When C8H11CdN9O10 (P-1) is calculated with r2SCAN+rVV10, the energy above hull is 397 meV/atom, the cohesive energy is 4.49 eV/atom and the density is 2.39 g/cm³. We ran r²SCAN on the barium scandium fluoride Ba3Sc2F12 (No. 127) and found that its energy above hull is 0.0 meV/atom, its cohesive energy is 5.73 eV/atom and its density is 4.83 g/cm³. When BrCs2I5Zr (No. 107) is calculated with r2SCAN+rVV10, the energy above hull is 5 meV/atom, the cohesive energy is 3.35 eV/atom, the density is 4.69 g/cm³ and the formation energy with spin-orbit coupling is -1.530 eV/atom. We ran r²SCAN on Ga3AlN4 (P-43m) and found that its energy above hull is 12 meV/atom, its cohesive energy is 4.79 eV/atom and its density is 5.45 g/cm³. When the cesium barium neptunium oxide Cs2Ba2NpO6 (No. 12) is calculated with r2SCAN+U, the energy above hull is 28 meV/atom and the density is 5.63 g/cm³. We ran r2SCAN+rVV10 on the potassium silver neptunium chloride KAg2NpCl8 (No. 2) and found that its energy above hull is 49 meV/atom, its cohesive energy is 3.43 eV/atom, its density is 3.96 g/cm³ and its formation energy with spin-orbit coupling is -1.535 eV/atom. When TlInSn2Cl8 (P-1) is calculated with r2SCAN+rVV10, the energy above hull is 36 meV/atom, the cohesive energy is 3.15 eV/atom, the density is 4.29 g/cm³ and the formation energy with spin-orbit coupling is -1.256 eV/atom. We ran r2SCAN+U on AgCrO6Se2 (No. 33) and found that its energy above hull is 0.0 meV/atom and its density is 4.99 g/cm³.